Calculated properties

Ba4SrSn5O15 (No. 123) by DFT (r2SCAN) -> volume of the conventional unit cell 349.0 Å³, number of formula units Z 1